DFT results

- Ag2CdSiS3Te in Cm: PET-OMat-S (machine-learned potential) unit cell volume (16 atoms) 396.8 Å³
- Mn2GaBi3 in P-4m2, tetragonal: DFT (r2SCAN) unit cell volume 141.0 Å³, number of atoms in the cell 6, volume per atom 23.51 Å³
- CaHg2Zn2 in I4/mmm, tetragonal: DFT (r2SCAN) unit cell volume (10 atoms) 217.8 Å³
- BaTa7O9 in P4/mmm, tetragonal: hybrid DFT (HSE06) unit cell volume 216.8 Å³, number of formula units Z 1
- YSnSi in Fdd2, orthorhombic: DFT (PBEsol) unit cell volume (Z = 8) 561.5 Å³, volume per atom 23.39 Å³
- SrHfRu2Ge2 in Pmn21: DFT (PBE) unit cell volume 233.8 Å³, number of formula units Z 2
- C3H3CuN2 in P21/c: r²SCAN+rVV10 unit cell volume (Z = 4) 442.4 Å³
- ZrCo2Ni4 in I4/mmm, tetragonal: PET-OMat-S (machine-learned potential) unit cell volume 171.8 Å³, number of formula units Z 2, volume per atom 12.27 Å³
- Zr2SnSiO8 in Pmmm, orthorhombic: DFT (r2SCAN) unit cell volume 138.1 Å³, number of formula units Z 1, volume per atom 11.51 Å³
- CdHg2S3 in Imm2: DFT (PBEsol) unit cell volume 303.4 Å³, number of atoms in the cell 12
- LuHfNbO6 in P-1, triclinic: r²SCAN+rVV10 unit cell volume (18 atoms) 214.6 Å³
- SrMg3GeN4 in I4_1/a, tetragonal: hybrid DFT (HSE06) unit cell volume 1872 Å³, number of atoms in the cell 144
- Sc2MnAlBi in P4/nmm, tetragonal: r²SCAN+rVV10 unit cell volume (10 atoms) 220.7 Å³
- PrPtSi in I4_1md, tetragonal: DFT (r2SCAN) unit cell volume 260.0 Å³, number of formula units Z 4
- V6OsSi in Pm-3: DFT (r2SCAN) unit cell volume 105.1 Å³, number of formula units Z 1
- SrAu2Al2 in P4/nmm, tetragonal: DFT (r2SCAN) unit cell volume (10 atoms) 212.4 Å³, volume per atom 21.24 Å³
- P2TeO7 in P-1, triclinic: DFT (r2SCAN) unit cell volume 271.4 Å³, number of formula units Z 2, volume per atom 13.57 Å³
- ScIn3O6 in R3, rhombohedral: MACE-MPA-0 (machine-learned potential) unit cell volume (hexagonal axes) 388.0 Å³, number of atoms in the cell 30, volume per atom 12.93 Å³
- Rh2TaSn in I4/mmm: DFT (r2SCAN) unit cell volume (Z = 2) 128.6 Å³
- Y2BiO2 in I4/mmm: r²SCAN+SOC unit cell volume 201.3 Å³, number of formula units Z 2
- Ti6C3N2 in C2/m: GFN1-xTB (tight binding) unit cell volume 228.7 Å³, number of atoms in the cell 22, volume per atom 10.40 Å³
- LaTiNbO6 in P-31c, trigonal: DFT (r2SCAN) unit cell volume (Z = 2) 243.2 Å³
- Hg4P in R-3m: DFT (PBE) unit cell volume (hexagonal axes, 15 atoms) 360.1 Å³
- Co2Se3 in P2_1/m, monoclinic: PET-OMat-S (machine-learned potential) unit cell volume 173.8 Å³, number of formula units Z 2